First-principles data

RbLaO₂ (space group R3̄m, no. 166) was studied in hybrid DFT (HSE06), where its high-frequency relative permittivity equals 3.37, its optical refractive index equals 1.84, its linear birefringence equals 0.132, its sub-bandgap reflectance equals 0.087 and its electronic contribution to the polarizability equals 8.34 Å³ per formula unit.